| Compound | Symmetry | Method | one-shot GW band gap [eV] |
|---|---|---|---|
| Rb2SiS3 | C2/m | G₀W₀@r2SCAN | 5.16 |